Calculated properties

At the DFT-HSE06 level, the Al–F complex (Al_Zr–F_O) in ordered Hf0.5Zr0.5O2 (space group Pc, monoclinic) (alloy in an ordered configuration) (remark: shallow levels aren't counted) shows a highest stable charge of 1 e and a lowest stable charge of -2 e.
At the DFT-HSE06 level, the N–vacancy complex (N_C–V_C) in 4H-SiC (remark: shallow levels aren't counted) shows a highest stable charge of 3 e and a lowest stable charge of -1 e.
According to DFT-HSE06, the C–Li complex (C_O–Li_Ga) in monoclinic Ga2O3 (remark: C_O–Li_Ga(+4) has rearranged away from the named sites; shallow levels aren't counted) has a highest stable charge of 4 e.